Crystal; Symmetry; System; Method; Result
Mn₄Fe; No. 87; P = 6 GPa; DFT-PBEsol; lowest optical phonon at the zone centre (negative if imaginary) 198.0 cm⁻¹
LaScSe2; R3m; -; DFT-PBEsol; energy of formation -1.8 eV per atom